## Sm3CuSiS7 (P63)
r2SCAN meta-GGA results
isochoric heat capacity (50 K): 70 J/(mol K)
isochoric heat capacity (100 K): 157 J/(mol K)
isochoric heat capacity (200 K): 239 J/(mol K)
isochoric heat capacity (298 K): 268 J/(mol K)
isochoric heat capacity (600 K): 290 J/(mol K)
isochoric heat capacity (1000 K): 296 J/(mol K)